NaLiPbSnBi6 [P21/m] by r2SCAN+rVV10 => unit cell volume (Z = 2) 617.6 Å³
AlGaN2 [P-3m1, no. 164] by MN15 => unit cell volume 104.4 Å³, number of formula units Z 3
monoclinic Cu6Sn5 by DFT-LDA => unit cell volume 738.8 Å³, number of atoms in the cell 44
Pt2Co3NiCu6 [Cm] by MACE-MPA-0 (machine-learned potential) => unit cell volume (24 atoms) 298.3 Å³